## CoNiPd6 (P4/mmm)
r²SCAN results
energy width ΔE of the hyperbolic window: 0.00 eV
average interband ε₂ between 800 and 2500 nm: 44

## Na2Sm2Ti3O10 (I4/mmm)
r2SCAN shifted to the HSE06 gap results
refractive index perpendicular to the c axis at 589 nm: 2.13
RI at 589 nm (along c): 2.17

## CuMg₂(AsO₄)₂ (P-1, No. 2)
HSE results
max abs(m) in Cu atomic spheres: 0.76 μB

## KAg₅S₃ (P-62c, No. 190)
r2SCAN with HSE06 band edges results
remark: only lower bounds
p-type pinning energy E_pin(p) − E_VBM: -0.04 eV
n-type Fermi-level limit below the conduction band edge: -0.39 eV

## Zn2Sn3O8 (P63mc)
r2SCAN shifted to the HSE06 gap results
refractive index in the long-wavelength limit: 1.92
high-frequency dielectric constant ε∞: 3.70
refractive index at 589 nm: 1.96
birefringence in the long-wavelength limit: 0.076
optical birefringence at 589 nm: 0.075
reciprocal dispersive power: 31

## CuPdAu7 (P312)
DFT-LDA results
V/N: 16.0 Å^3/atom

## K₂NaFeO₃ (Cmme, No. 67)
r²SCAN results
antiferromagnetic ordering temperature: 140 K
mean-field ordering temperature: 821 K
Curie–Weiss θ: -816 K
spin-wave bandwidth: 90 meV
max. magnon speed: 42 km/s
minimum spin-wave velocity: 8.5 km/s

## SnS2 (Fd-3m), interstitial S
r2SCAN with HSE06 band edges results
remark: further charges may be stable
zero-phonon line energy E_ZPL for capture of an electron by the defect with charge +1: 1.15 eV
lattice relaxation energy for electron capture by the +1 charge state: 0.46 eV
mean phonon energy ħω for electron capture at q = +1: 27 meV
lower bound to the Huang-Rhys S factor for electron capture at a centre in charge state +1: 17.4
classical barrier for nonradiative electron capture in the +1 charge state: 0.25 eV
emission maximum assuming radiative electron capture by a center of charge +1: 0.69 eV

## Rb3NpO4(OH)2·H2O (P21/c)
r²SCAN results
electric field gradient Vzz at Np: -68.4 ×10²¹ V/m²
η of the EFG at Np: 0.09

## KSmP2S6 (P21)
r²SCAN results
me*: 2.30 m0

## CaVCl₄ (C2/m, No. 12)
HSE results
calculated bandgap: 4.10 eV

## Zr3Pt2AuAl3 (P-62m)
r²SCAN results
ħω_p: 2.71 eV
rms electron group velocity at EF: 3.36 ×10⁵ m/s
λ × ρ0: 25.0 ×10⁻¹⁶ Ω m²
minimum unscreened plasma frequency: 1.95 eV
highest plasma frequency ωp in any direction: 3.79 eV
ρλ product along the best axis: 12.9 ×10⁻¹⁶ Ω m²

## LaBiTe (Pnma)
HSE12s results
calculated direct gap Eg,dir: 0.712 eV

## ScFeRu₄Ga₂ (P4/mmm, No. 123)
r2SCAN+SOC results
Fe orbital moment for magnetization along the c axis: 0.052 μB

## I-42d CuAlS2(101) on I-42d ZnGeP2(101), fit 2
r2SCAN+rVV10 with dielectric-dependent hybrid r2SCAN band edges results
remark: this method missed its lab check
valence-band edge of the film above that of the substrate: -0.83 eV

## InVF4 (C2/c)
r2SCAN+U results
mean combined spin moment of each V atom and the polarization it induces: 2 μB

## La₂MnFeO₆ (C2/m, No. 12)
r2SCAN+U results
calculated direct gap Eg^dir: 1.42 eV

## BaPdIn2Sn (I4mm)
r²SCAN results
unscreened plasma energy of the conduction electrons: 5.07 eV
minimum unscreened plasma energy over polarizations: 4.64 eV
energy of the lowest-lying plasmon: 11.24 eV
plasmonic quality factor −ε1/ε2 at 633 nm: 0.11
fraction of incident sunlight absorbed by an opaque specimen: 41 %
luminous transmittance of a 10 nm thick film: 25 %

## Hf₈Pd₃Cu (P4/mmm, No. 123)
r²SCAN results
L*: 79
colour parameter a*: 3
CIELAB b* (+ yellow, − blue): 1
C*: 3

## BeAl₂SiN₄ (I-42m, No. 121)
r²SCAN results
total magnetic moment per atom: 0.00 μB per atom

## LiAc₄PtO₈ (Cmmm, No. 65)
r²SCAN results
antiferromagnetic ordering temperature: 20 K
mean-field ordering temperature: 49 K
Curie–Weiss θ: -51 K
spin-wave bandwidth: 25 meV
max. magnon speed: 16 km/s

## Sc₂RhIr (Fm-3m, No. 225)
r²SCAN results
formation enthalpy: -1.11 eV per atom

## LiSrGaP₂ (C2/m, No. 12)
r²SCAN results
me*: 0.35 m0

## RhSbS₃ (P2₁/m, No. 11), two-dimensional crystal, layer count 1
r2SCAN+D3(BJ)+SOC results
energy of cleavage: 0.35 J m⁻²

## Rb₂Li₂ZrS₄ (P2, No. 3), C222 atomic arrangement with 100% mixed pairs
r2SCANh results
calculated bandgap: 3.96 eV

## Sr₂Si₂Se₅ (P2₁/c, No. 14), S replacing Se, 4e site at (0.09, 0.08, 0.94), most favorable growth conditions for the defect
r2SCAN+rVV10 with HSE06 band edges results
remark: further charges may be stable
formation energy at the VBM for charge state 0: 0.03 eV

## Sr2CoGaO5 (Cmc21)
HSE results
max abs(m) in Co atomic spheres: 2.87 μB
max abs(m) in O atomic spheres: 0.34 μB

## Mo₀.₇₅W₀.₂₅S₂/PtTeSe vdW heterojunction
r2SCAN+rVV10 with HSE06 band edges results
conduction-band edge of the top layer above that of the bottom layer: 0.421 eV

## a-Ge₂₀As₁₉Te₆₁
r2SCAN+rVV10 results
remark: a learned potential made the glass; its conductivities tend to be high
Cahill-Pohl minimum thermal conductivity at 300 K: 0.26 W/mK
high-T Cahill-Watson-Pohl minimum thermal conductivity: 0.27 W/mK
longitudinal elastic wave speed: 2.37 km/s
S-wave velocity: 1.28 km/s

## YInN₂ (P3m1, No. 156)
r²SCAN results
crystal density: 6.27 g/cm³
energy relative to the most stable decomposition products: 103 meV per atom
energy of cohesion: 4.95 eV per atom

## PdPtZn (Pm, No. 6)
r²SCAN results
average Bader volume of Pd: 15.3 Å³
average Bader volume of Pt: 17.4 Å³
average Bader volume of Zn: 10.6 Å³

## Na₂Ca₃Ta₂O₉ (R32, No. 155)
r2SCAN shifted to the HSE06 gap results
refractive index in the long-wavelength limit: 1.84
high-frequency dielectric constant ε∞: 3.38
refractive index at 589 nm: 1.87
birefringence in the long-wavelength limit: 0.050
optical birefringence at 589 nm: 0.055
reciprocal dispersive power: 39